Computed values

[r²SCAN] V₃Se [I-42m]: atomic volume = 14 Å³ per atom
[r²SCAN] Y₅Al₂Bi [I4/mcm]: heat of formation = -0.5 eV/atom
[r²SCAN] B11 ZrAg [P4/nmm]: second-order elastic constant C11 = 160 GPa, second-order elastic constant C12 = 51.3 GPa, second-order elastic constant C13 = 88.5 GPa, second-order elastic constant C33 = 123 GPa, second-order elastic constant C44 = 57.1 GPa, second-order elastic constant C66 = 24.5 GPa
[r²SCAN] Ca2CuRh3O8 [Cm]: energy above hull (E_hull) = 69 meV per atom, E_coh = 4.92 eV/atom, density ρ = 5.44 g cm⁻³
[r²SCAN] BaInSi [P6₃/mmc]: imaginary part of the dielectric constant due to interband transitions at 3 eV = 13, imaginary part of the dielectric constant due to interband transitions at 5 eV = 7.4
[r²SCAN] FeRh₃ [Cmmm]: N(E_F) = 0.93 per eV per atom
[r²SCAN] Y₄CoSn₈ [Pmm2]: magnetization M = 0.0 μB/atom
[HSE06] Cd₃Zn₂S₃Se₂ [R3m]: calculated band-gap energy = 2.2 eV
[r²SCAN] Ir₂InGa₂ [P4/mbm]: ε′(633 nm) = 1.3, imaginary permittivity ε″ at 633 nm = 15
[r²SCAN] MoCr₂Si₆ [C222], at 600 K: percentage ratio of third-order to harmonic forces under classical thermal sampling = 16, percent 4-phonon contribution to τ⁻¹ of heat-carrying phonons = 8, percentage contribution of tunneling to thermal conductivity = 4
[r²SCAN+rVV10] MnGeSe3 [P21/m]: average on-site force constant of Mn = 131 N/m, average on-site force constant of Ge = 99 N/m, average on-site force constant of Se = 88 N/m
[PBEsol] Pd₈Ag [I4/mmm], +2.4% biaxial strain in the (001) plane: atomic volume = 15 Å³ per atom